Calculated properties

compound  space group  functional  highest vibration at Γ, without the longitudinal shift, in HSE06 [cm⁻¹]  scattering efficiency of the strongest Raman line above 50 cm⁻¹ in HSE06 [10⁻⁹ per cm and steradian]  scattering efficiency of all the Raman lines above 50 cm⁻¹, longitudinal ones aside, in HSE06 [10⁻⁹ per cm and steradian]  share of the strongest Raman line in the spectrum's area, in HSE06 [%]  frequency of the strongest Raman line in HSE06 [cm⁻¹]
LiCaBi  Pnma, #62  HSE06  343  2658.4  5914.4  45  253
CaCo2O4  Pnma  HSE06  708  209.6  721.8  29  660